DFT results

compound	symmetry	method	thermal expansion coefficient along the c axis at 300 K calculated with r2SCAN [ppm/°C]
HfTiWAu	P4/nmm	r2SCAN, quasi-harmonic to first order	15.7